Simulation summary

| compound | symmetry | system | theory | remark | result |
|---|---|---|---|---|---|
| Cu6Ge | R-3m | at 4 GPa | r²SCAN | - | electronic DOS in a window of about ±0.2 eV centered on the Fermi energy 0.270 states/eV per atom |
| Ti6Mn3TlSn2 | Cmmm | - | DFT-LDA | - | computed E_gap 0.0 eV |
| Ag₂In₂NiPdZr₂ | P4̄m2 | - | r²SCAN | - | modulus of the nickel nuclear quadrupole coupling e²Qq/h 0.296 MHz; highest ν_NQR(Ni) 0.148 MHz; main component Vzz of the EFG tensor at Pd -0.13 ×10²¹ V/m²; Pd-site field-gradient asymmetry parameter 0.00; modulus of the palladium nuclear quadrupole coupling e²Qq/h 2.15 MHz; highest ν_NQR(Pd) 0.644 MHz |
| C₇H₈O₃ | P2₁/c | - | r2SCAN+rVV10 | - | volume 8 Å³/atom |
| WTe₂/MoTe₂ bilayer | - | - | r2SCAN+rVV10 | - | binding energy between the layers 17.11 meV/Å²; interlayer distance d 3.897 angstrom; interface dipole -0.048 eV |
| NbRhSb (110) surface | F4̄3m | - | r²SCAN | - | WF 4.6 eV |
| Ge₃O₈Sn | Immm | - | r²SCAN | - | mean Bader effective charge QB of Sn 2.66 e; mean Bader effective charge QB of Ge 2.57 e; mean Bader effective charge QB of O -1.30 e |
| Cu(100) on TaP(001), coincidence cell 3 | - | - | r2SCAN+rVV10 | - | shortest film–substrate distance 2.47 angstrom; work function difference (Cu minus TaP) 0.0977 eV |
| AlAuSr | P6₃/mmc | - | r²SCAN | - | ρλ along the worst axis 13.8 ×10⁻¹⁶ Ω m² |
| BiMoO₈PRb₂ | Ibca | T = 300 K | r²SCAN | - | lattice thermal conductivity κl in the b direction 0.78 W/(m·K); lattice part of the thermal conductivity along c 0.58 W/(m·K) |
| GaGe₅MgMn₆ | Cm | - | r²SCAN | - | Mn–Ge nearest-neighbor distance 2.50 angstrom; Ga–Ge nearest-neighbor distance 2.59 angstrom; Mg–Ga nearest-neighbor distance 2.72 angstrom |
| K₂Np₃O₁₂Zn | C2/m | - | r²SCAN | - | hull distance 76 meV atom⁻¹; cohesive energy of the solid 5.33 eV atom⁻¹; ρ_calc 5.52 g/cm³; SOC-corrected formation energy -2.591 eV atom⁻¹ |
| K₃LaSe₆Tb₂ | C2/m | - | r2SCAN+rVV10 shifted to the HSE06 gap | 4f levels left out | direct absorption edge (α = 1 μm⁻¹) 3.38 eV; computed blueshift of the absorption onset from the bandgap 0.58 eV; direct absorption edge (α = 10 μm⁻¹) 3.53 eV; absorption coefficient at 589 nm from direct transitions 0.00 per μm; ideal solar cell efficiency η (thickness L = 0.5 μm, direct absorption) 1.6 % |
| Au₈Sn₃ | C2/m | - | r²SCAN | - | ħω_p 5.41 eV; RMS Fermi velocity 9.03 ×10⁵ m/s; interconnect figure of merit ρλ 16.1 ×10⁻¹⁶ Ω m²; smallest intraband plasma frequency 4.51 eV; ħω_p (max) 6.56 eV; ρλ product along the best axis 11.0 ×10⁻¹⁶ Ω m² |
| Au₃BaIn | Cmcm | - | r²SCAN | - | 5p orbital population per Ba atom (occupied states) 6.0; centroid of the occupied Ba 5p PDOS (EF = 0) -13.79 eV; 5d orbital population per Au atom (occupied states) 9.8; centroid of the occupied Au 5d PDOS (EF = 0) -4.50 eV; 5s orbital population per In atom (occupied states) 1.6; centroid of the occupied In 5s PDOS (EF = 0) -4.96 eV |
| AuIrNiZn₃Zr₃ | P6̄ | - | r²SCAN | - | computed E_gap 0.0 eV |
| Ga₃Ge₂NiY₃ | P6̄2m | - | r²SCAN | - | formation enthalpy -0.8 eV atom⁻¹ |
| As₂SSc₆Te₃ | C2/m | - | r²SCAN | - | bulk modulus 80 GPa |
| rock-salt scandium arsenide | Fm3̄m | free carriers (electrons) | HSE06 + SOC | - | maximum PF/τ at room temperature 1.1 ×10¹⁰ W/(m K² s); maximum PF/τ at 600 K 4.2 ×10¹⁰ W/(m K² s); maximum PF/τ at 900 K 9.1 ×10¹⁰ W/(m K² s) |
| ZnAl2VO6 | C2/c | - | r2SCAN+U | - | volume magnetization μ0M 0.11 T |
| Bi₂CuFeO₆ | R3 | - | r2SCAN+U | - | magnetization M 0.3 Bohr magnetons per atom |
| BBiF₁₀Sr | P2₁/c | - | r²SCAN | - | average Bader volume of Sr 16.1 Å3; average Bader volume of Bi 11.6 Å3; average Bader volume of B 1.0 Å3; average Bader volume of F 15.6 Å3 |
| CuZr | Pm3̄m | - | GGA-PBEsol | without LO-TO splitting | top zone-centre optical mode 160 cm-1 |
| HfMgPt₄Zn₂ | P4/mmm | - | r²SCAN | - | imaginary part of the dielectric constant due to interband transitions at 3 eV 13; imaginary part of the dielectric constant due to interband transitions at 5 eV 7.3 |
| CrRbSe₂ | R3m | T = 300 K | r²SCAN | - | median mean free path Λ of thermal energy carriers 17 nm; median vg (heat carriers) 2.0 km s⁻¹; τ_median of heat-conducting phonons 8.3 ps |
| HfO₃Sn | R3m | initial space group R3m | DFT-LDA | - | ε∞ (isotropic average) 5.867; direction-averaged n(0) 2.422; refractive index difference ne − no -0.081 |
| Ga₂In₃Rh | Immm | lattice fixed to that of Mg₃RhGa₂ | r²SCAN | without LO-TO splitting | top zone-centre optical mode 216 cm-1 |
| LaPd₃(110)/InGaP₂(100) [zincblende (110)] interface | - | - | r2SCAN+rVV10 with HSE06 band edges | this method failed a lab check: a barrier's change between two metals on one substrate | φBn 1.06 eV; φBp 0.724 eV |
| Sc2Fe2B2C | C2/m | - | r²SCAN | - | DOS(EF) 0.40 per eV per atom |
| Cu₂Mg₄Zn (0001) surface | R3̄m | 21.1 Å thin film | HSEsol | - | WF 3.3 eV |
| CuNi₆Zr₂ | C2/m | - | r²SCAN | metallic, and in good metals electrons carry most of the heat | bulk modulus divided by modulus of rigidity 2.44; vl 5.84 km s⁻¹; transverse speed of sound 3.01 km s⁻¹; Debye-averaged speed of sound 3.37 km s⁻¹; Debye temperature (ΘD) 429 K; κph,min 1.2 W/(m·K) |
| In₄S₃Se | Cm | (100)-plane biaxial strain: +0.5% | r2SCAN+D3(BJ) | - | volume 28 Å³/atom |